When Au3Zn2Al (space group Cmmm) is calculated with DFT-r2SCAN, the energy above hull is 39 meV/atom, the cohesive energy is 3.05 eV/atom, the states at Fermi level is 0.20 per eV per atom, the unenhanced Sommerfeld coefficient is 2.88 mJ/(mol K²), the density is 13.17 g/cm³ and the formation energy with spin-orbit coupling is -0.266 eV/atom.
When LaPd2Pt2Ag (space group Imm2, No. 44) is calculated with PBEsol+DMFT, the electronic heat capacity coefficient γ is 13.596 mJ/(mol K²).
We ran PET-OMAD-S (machine-learned potential) on InB4P4Sb (space group I-4) and found that its lowest optical phonon at the zone centre (negative if imaginary) is 128.1 cm⁻¹, its mean linear thermal expansion coefficient at 300 K is 3.963 10⁻⁶/K, its mean Grüneisen parameter at 300 K is 0.749, its heat capacity at constant pressure at 300 K is 178.4 J/(mol K) and its entropy at 298.15 K is 169.2 J/(mol K).
We ran PBEsol+DMFT on Pd4GeSi (space group P4/mmm, No. 123) and found that its electronic heat capacity coefficient γ is 4.800 mJ/(mol K²).
We ran r2SCAN+rVV10 on C6H14Cl4N4 (space group Pnnm, No. 58) and found that its isochoric heat capacity (50 K) is 59 J/(mol K), its isochoric heat capacity (100 K) is 129 J/(mol K), its isochoric heat capacity (200 K) is 216 J/(mol K), its isochoric heat capacity (298 K) is 274 J/(mol K), its isochoric heat capacity (600 K) is 420 J/(mol K) and its isochoric heat capacity (1000 K) is 532 J/(mol K).
We ran DFT-r2SCAN on Ti2PbC (space group P63/mmc) and found that its vibrational entropy (50 K) is 9.2 J/(mol K), its vibrational entropy (100 K) is 30.0 J/(mol K), its vibrational entropy (200 K) is 69.2 J/(mol K), its vibrational entropy (298 K) is 100.0 J/(mol K), its vibrational entropy (600 K) is 162.8 J/(mol K) and its vibrational entropy (1000 K) is 212.0 J/(mol K).
We ran r2SCAN+rVV10 on melt-quenched amorphous Hf0.67Ti0.27Zn0.06O1.94 (remark: a learned potential made the glass) and found that its vibrational entropy at 300 K is 2.38 k_B per atom and its zero-point energy is 69.1 meV/atom.
We ran PBEsol+DMFT on TiInAl2N4 (space group Pm, No. 6) and found that its electronic heat capacity coefficient γ is 16.536 mJ/(mol K²).
When melt-quenched amorphous Te0.55Sb0.32As0.13 is calculated with r2SCAN+rVV10 (remark: a learned potential made the glass), the vibrational entropy at 300 K is 5.98 k_B per atom and the zero-point energy is 17.8 meV/atom.
When LaCo2GeSb (space group P4/nmm, No. 129) is calculated with PBEsol+DMFT, the electronic heat capacity coefficient γ is 17.300 mJ/(mol K²).
We ran PBEsol+DMFT on Sc2TiZnN (space group P4/mmm, No. 123) (-4.5% uniaxial strain along [001], other dimensions held) and found that its electronic heat capacity coefficient γ is 7.555 mJ/(mol K²).
When Ir6Sn2B (space group Fm-3m, No. 225) is calculated with DFT-r2SCAN, the energy above hull is 56 meV/atom, the cohesive energy is 6.30 eV/atom, the states at Fermi level is 0.30 per eV per atom, the unenhanced Sommerfeld coefficient is 6.30 mJ/(mol K²), the density is 17.67 g/cm³ and the formation energy with spin-orbit coupling is -0.097 eV/atom.